{"formula": "Mn3Rh3PdSn", "sg": "R3m", "xc": "r2SCAN+rVV10", "unit cell volume (hexagonal axes) [Å³]": 353.3, "number of atoms in the cell": 24}